Simulation summary

strontium closo-dodecaborate (P31c) by r2SCAN → ε(0) 4.7
Mo₂GaB (P6₃/mmc), spin-orbit: if heavy by isotropic Eliashberg theory in r2SCAN → r2SCAN superconducting transition temperature from isotropic Eliashberg theory including any spin-orbit correction 0.0 K
W3Pb (Pm-3n), +1.5% biaxial strain in the (111) plane, other dimensions held by r2SCAN → mean nearest-neighbor separation 2.690 Å, minimum first-shell distance around Pb 2.917 Å, longest Pb–X distance (X = first-shell neighbor) 2.928 Å
lithium monoarsenide (P2₁/c), n-type carriers by r2SCAN with spin–orbit coupling (remark: The undoped crystal's own electrons and holes change the coefficient by 10 μV/K or more up to 10¹⁸ per cm³ at 600 K and up to 10¹⁹ at 900 K, and the second set's often at heavier doping and lower temperature too. Those values hang on the gap, and on giving electrons and holes the same relaxation time. r2SCAN usually makes a gap too narrow. HSE06 gives these bands a gap of 0.98 eV) → highest power factor normalised by the relaxation time at 300 K with a Seebeck coefficient of magnitude no less than 100 microvolts per K 6.2 ×10¹⁰ W/(m K² s)
Zr₂Pd₂Ag (P4/mbm) by r2SCAN → Zr-4d N(EF) per eV per Zr atom 1.34, Pd-4d N(EF) per eV per Pd atom 0.16, Ag-4d N(EF) per eV per Ag atom 0.10
Co2Ni3Pt3 (Pmmm) by r2SCAN → net spin moment 0.99 μB/atom
CuPCl (R3̄m) by r2SCAN+rVV10 → effective mass of electrons in the (001) plane 0.24 m_0, me*[001] 23 m_0
ordered LaI₂.₅Cl₀.₅ (Pm) by r2SCAN+rVV10 → ΔEf -1.93 eV atom⁻¹
CaNb₄O₆ (P4/mmm) by r2SCAN → nearest-neighbour bond length d(Nb–O) 2.00 Å, nearest-neighbour bond length d(Ca–O) 2.79 Å
C₁₂H₁₂CdN₁₂ (P1̄), n-type carriers by r2SCAN with spin–orbit coupling → S (300 K, doping 1e+18 cm⁻³) -672 μV K⁻¹, S (300 K, doping 1e+19 cm⁻³) -473 μV K⁻¹, S (300 K, doping 1e+20 cm⁻³) -276 μV K⁻¹, S (300 K, doping 1e+21 cm⁻³) -85 μV K⁻¹
BaIrIn (C2/m) by r2SCAN → cell volume per atom 29.0 Å³/atom
GaTi₄Te₈ (F4̄3m) by HSE06 → calculated minimum vertical gap between the valence and conduction bands 0.52 eV
Nb₅Ge₃B (P6₃/mcm), (0001) face by r2SCAN → specific surface energy 2.13 J/m2
ZrRuGa (P6̄2m) by r2SCAN (remark: metallic, and in good metals electrons carry most of the heat) → electronic thermal conductivity at 300 K from the Wiedemann–Franz law (PBEsol) 10 W/m·K, Pugh's ratio B/G 1.81, longitudinal wave speed cL 5.96 km s⁻¹, speed of sound (transverse waves) 3.36 km s⁻¹, average sound speed v_avg 3.73 km s⁻¹, Debye temperature (ΘD) 437 K, minimum lattice thermal conductivity 1.1 W/m·K
calcium magnesium diphosphate (P1̄), oxygen monovacancy, site 2i at 0.37 0.1 0.66, in the growth that favours it most by r2SCAN with HSE06 band edges (remark: further charges may be stable) → defect formation energy at mid-gap 1.49 eV
MgMnSe₂ (R3m) by r2SCAN+rVV10 → mean onsite force constant of the magnesium atoms 102 N/m, mean onsite force constant of the manganese atoms 102 N/m, mean onsite force constant of the selenium atoms 115 N/m